Computed values

At the r2SCAN meta-GGA level, GeSi7 (space group P-43m, no. 215) (300 K) shows a phonon frequency at which cumulative κ_lat reaches 50% of the total of 80 1/cm and a phonon frequency at which cumulative κ_lat reaches 90% of the total of 201 1/cm.